Simulation summary

| crystal | space group | method | result |
|---|---|---|---|
| NbRuO4 | Cmmm | DFT-PBE | unit cell volume 137.5 Å³; number of formula units Z 2 |
| 2H-molybdenum(IV) selenide | P63/mmc | optB86b-vdW | unit cell volume (Z = 2) 123.1 Å³ |
| Al4AsSb3 | I-42m | DFT-r2SCAN | unit cell volume 442.9 Å³; number of atoms in the cell 16 |
| thortveitite-type manganese(II) pyrovanadate | - | DFT-HSE06 | unit cell volume 282.9 Å³; number of formula units Z 2 |
| Rb2EuNb2O7 | I4/mmm | PBE+U | unit cell volume (24 atoms) 377.8 Å³ |
| RbSnTeCl | Pmn21 | DFT-HSE06 | unit cell volume (Z = 4) 572.6 Å³ |
| RuBi4Cl2 | I4/m | r2SCAN+D3(BJ) | unit cell volume (28 atoms) 828.2 Å³ |
| Te2Se3Br | P-1 | r2SCAN+rVV10 | unit cell volume (Z = 2) 379.9 Å³; volume per atom 31.66 Å³ |
| Cs2Au2Zn2TeSe3 | Cm | DFT-PBEsol | unit cell volume (20 atoms) 587.8 Å³ |
| TaAlPt3 | Cmcm | DFT-HSE06 | unit cell volume 312.6 Å³; number of atoms in the cell 20 |
| kesterite CZGS | - | LAK | unit cell volume 311.4 Å³; number of atoms in the cell 16; volume per atom 19.46 Å³ |
| wurtzite zinc(II) sulfide | P63mc | HSEsol | unit cell volume (Z = 2) 77.28 Å³ |
| BaAg2 | Cmmm | DFT-r2SCAN | unit cell volume 178.4 Å³; number of atoms in the cell 6 |
| InScGaAlSe6 | R3 | SevenNet-0 (machine-learned potential) | unit cell volume (hexagonal axes) 706.9 Å³; number of atoms in the cell 30; volume per atom 23.56 Å³ |
| FeRuRh2 | P4/mmm | DFT-r2SCAN | unit cell volume (4 atoms) 53.36 Å³; volume per atom 13.34 Å³ |
| rocksalt thorium monosulphide | - | r2SCAN-L | unit cell volume (8 atoms) 187.9 Å³ |
| Ag3RuCl7 | Cm | r2SCAN+rVV10 | unit cell volume (22 atoms) 491.5 Å³; volume per atom 22.34 Å³ |
| Mn5Ni | Amm2 | MEAM (force field) | unit cell volume (12 atoms) 146.8 Å³; volume per atom 12.24 Å³ |
| cubic barium dichloride | Fm-3m | PET-MAD-S 1.6 (machine-learned potential) | unit cell volume (Z = 4) 395.4 Å³ |
| CdHgZn3Se5 | Imm2 | DFT-r2SCAN | unit cell volume 503.6 Å³; number of formula units Z 2; volume per atom 25.18 Å³ |
| Ge5Si | P3m1 | DFT-PBEsol | unit cell volume (6 atoms) 134.6 Å³ |
| TaSi3C4 | Pm | DFT-PBEsol | unit cell volume (Z = 1) 124.8 Å³; volume per atom 15.60 Å³ |
| Ba3Lu2O5Te | P4/mmm | DFT-r2SCAN | unit cell volume (Z = 1) 224.2 Å³ |
| Ti4RhAl7 | Pmmm | DFT-PBEsol | unit cell volume 185.1 Å³; number of formula units Z 1; volume per atom 15.42 Å³ |